Calculated properties

Crystal, Symmetry, Method, Result
BaCu2TiSe4, "Pma2, #28", HSEsol, conventional cell volume 417.0 Å³; number of formula units Z 2
Sr2Pb4Sb3As, "Cm, #8", PBEsol, conventional cell volume 653.3 Å³; number of formula units Z 2
zircon-type LuVO4, "I4_1/amd, #141", r2SCAN, conventional cell volume 306.0 Å³; number of formula units Z 4
ScRuPdZn, "Pmmm, #47", r2SCAN, conventional cell volume (Z = 1) 60.04 Å³
Sc6Pd7Ga16, "Fm-3m, #225", r2SCAN, conventional cell volume 1929 Å³; number of atoms in the cell 116; volume per atom 16.63 Å³
Mg6VH16, "Fm-3m, #225", r2SCAN, conventional cell volume 817.0 Å³; number of atoms in the cell 92
TiSnSi, Fdd2, r2SCAN, conventional cell volume (Z = 8) 419.3 Å³
Sn4SiGe3, "P3m1, #156", PET-MAD-S 1.6 (machine-learned potential), conventional cell volume 229.0 Å³; number of formula units Z 1
ThZr5Ni2, "Amm2, #38", r2SCAN, conventional cell volume 336.3 Å³; number of formula units Z 2; volume per atom 21.02 Å³
AgBiSe2, "P3m1, #156", PBEsol, conventional cell volume (4 atoms) 121.3 Å³; volume per atom 30.32 Å³
RuCo2NiIrAl5, "Amm2, #38", PBEsol, conventional cell volume 244.8 Å³; number of formula units Z 2; volume per atom 12.24 Å³
C2H6Zn, "P2_1/c, #14", HSE06+D3, conventional cell volume 358.9 Å³; number of atoms in the cell 36; volume per atom 9.969 Å³